{"compound": "spinel CoFe2O4", "method": "r2SCAN", "cell volume [Å³]": 589.7, "number of formula units Z": 8}
{"compound": "orthorhombic Cu2SiO3", "space_group": "Cmc2_1", "method": "HSE06+D3(BJ)", "volume of the unit cell [Å³]": 300.7, "number of formula units Z": 4}